Q: What does r²SCAN give for ordered Ba₀.₂₅Ca₀.₂₅Sr₀.₅Au₂ (space group C2/m) (remark: doubtful: the cell and its end members may not have kept one structure)?
A: The E_mix (ref. BaSrAu₄ and CaSrAu₄, both Immm) is 10.53 meV per atom.